Calculated properties

Formula	Space group	Case	Method	Remark	Result
tetragonal AgIn3La2Zn4	P-4m2	-	r²SCAN	-	reflectivity at 450 nm 50 %; reflectivity at 550 nm 55 %; reflectivity at 633 nm 57 %; reflectivity at 650 nm 56 %
1T-molybdenum diselenide	-	using the NbSe2 cell parameters	vdW-DF-C09	-	density of electronic states g(E) within roughly 0.2 eV on either side of the Fermi level 0.562 states/eV per atom; ⟨vF⟩ 3.027 10⁵ m/s
triclinic GaInSSe3Zn	P1	-	HSE06	-	optical dielectric constant 6.12; refractive index 2.47; birefringence Δn 0.027; below-gap reflectance 0.180; electronic polarizability volume 26.0 Å³ per formula unit
orthorhombic La2O5Ti	-	Mg incorporated on the La sublattice, 4c (0.1, 0.25, 0.22)	r²SCAN with HSE06 band edges	further charges may be stable	zero-phonon energy for electron capture at a centre of charge 0 3.96 eV
orthorhombic N2O3Ti3	Cmcm	S incorporated on the N sublattice, chemical potentials set by the host's decomposition products	r²SCAN with HSE06 band edges	further charges may be stable	formation energy E_f of the defect with charge 0 for a Fermi level at the top of the valence band 2.52 eV
Sr4H5F3	P-43m	-	PBEsol	-	bulk modulus B 50 GPa
NiRh2Pd	P4/mmm	-	r²SCAN	-	ρλ along the worst axis 6.71 ×10⁻¹⁶ Ω m²; spin polarization of the current 9 %
monoclinic Cl4FeMn	C2/m	-	r²SCAN+U+rVV10	-	C11 72.4 GPa; C12 21.8 GPa; C13 10.2 GPa; C22 74.4 GPa; C23 10.2 GPa; C33 26.5 GPa